DFT results

Crystal  Space group  Method  Unit cell volume (4 atoms) [Å³]
TaPt2Al  P4/mmm  AM05  59.93